Simulation summary

## CdMoN2 (P63mc)
LDA results
formation enthalpy: -0.42 eV per atom

## tetragonal CuCr2O4 (I41/amd)
r2SCAN+U results
absolute value of the nuclear quadrupole coupling constant of chromium: 5.13 MHz
highest NQR transition frequency for Cr: 2.65 MHz
principal EFG component Vzz at the O site: 2.79 ×10²¹ V/m²
η of the EFG at O: 0.31
absolute value of the nuclear quadrupole coupling constant of oxygen: 1.73 MHz
highest NQR transition frequency for O: 0.509 MHz

## hexagonal Mo3Te4Se2 (P-6m2)
r2SCAN+rVV10 results
calculated smallest direct gap including spin–orbit coupling (SOC): 0.29 eV

## tetragonal Sr2Ag3ZnSn4 (P-4m2)
r2SCAN results
principal EFG component Vzz at the Sr site: 2.53 ×10²¹ V/m²
η of the EFG at Sr: 0.29
absolute value of the nuclear quadrupole coupling constant of strontium: 18.7 MHz
highest NQR transition frequency for Sr: 3.09 MHz
principal EFG component Vzz at the Zn site: -1.75 ×10²¹ V/m²
η of the EFG at Zn: 0.00

## monoclinic K2TcI2Br4 (C2/m)
r2SCAN+rVV10 results
average spin moment ms per Tc site including the moments it induces: 3 μ_B

## rhombohedral CaIn2GeCl6 (R3)
PBEsol results
calculated Eg (direct): 3.217 eV

## tetragonal AgBSe2 (I-42d)
r2SCAN results
ΔE_hull: 54 meV per atom
atomization energy per atom: 3.66 eV per atom
density ρ: 6.01 g cm⁻³

## BaAg3Al5 (Cmcm)
r2SCAN results
V/N: 20.9 A^3/atom

## SrLa2Te2F4 (I4/mmm), +2% uniaxial strain along [001]
HSE06 results
V/N: 21.3 A^3/atom

## orthorhombic RbBe2PH2 (Cmcm)
r2SCAN results
electron occupation of the 4p subshell per rubidium atom: 6.0
VBM-referenced center of mass of the occupied Rb 4p partial DOS: -11.11 eV
electron occupation of the 3p subshell per phosphorus atom: 4.0
VBM-referenced center of mass of the occupied P 3p partial DOS: -1.41 eV
electron occupation of the 1s subshell per hydrogen atom: 1.1
VBM-referenced center of mass of the occupied H 1s partial DOS: -4.61 eV

## tetragonal GaSb (P42/mnm)
r2SCAN+rVV10 results
principal EFG component Vzz at the Ga site: 2.22 ×10²¹ V/m²
η of the EFG at Ga: 0.06
absolute value of the nuclear quadrupole coupling constant of gallium: 9.16 MHz
highest NQR transition frequency for Ga: 4.58 MHz
principal EFG component Vzz at the Sb site: 1.49 ×10²¹ V/m²
η of the EFG at Sb: 0.05

## cubic TiNbVW (F-43m)
PBEsol results
lowest Γ-point phonon frequency excluding acoustic modes (imaginary reported as negative): 166.6 1/cm
electron-phonon coupling parameter: 1.099
electronic mean free path at room temperature: 1.899 nm